First-principles data

In5Sb (Amm2, no. 38) was studied in DFT (r2SCAN), where its cell volume V equals 329.3 Å³ and its number of formula units Z equals 2. Within HSE06+D3, CaMgP2Se6 (R3, no. 146) is found to have a unit cell volume (hexagonal axes) of 781.2 Å³ and a number of formula units Z of 3. Within r2SCAN+rVV10, Rb3VS3 (P21/c, no. 14) is found to have a conventional cell volume (Z = 4) of 843.4 Å³. BaMg4 (I4/mmm, no. 139) was studied in DFT (r2SCAN), where its volume of the conventional unit cell equals 321.8 Å³ and its number of formula units Z equals 2. GeSiO4 (I41md, no. 109) was studied in RPBE, where its cell volume equals 220.9 Å³ and its number of atoms in the cell equals 24. Within DFT (PBEsol), FeTi2S2Se2 (C2/m) is found to have a unit-cell volume of 218.6 Å³ and a number of formula units Z of 2. Within DFT (r2SCAN), RbCd4P2Sb (R-3m, no. 166) is found to have a unit-cell volume (hexagonal axes, Z = 3) of 661.1 Å³. LaVO3 (R-3c) was studied in AM05, where its unit-cell volume (hexagonal axes, 30 atoms) equals 351.2 Å³.